{"formula": "FrAu₃S₂", "sg": "P-3m1, No. 164", "xc": "r²SCAN+rVV10", "hole effective mass in the ab plane [m₀]": 0.51, "m_h* (∥ c) [m₀]": 1.6}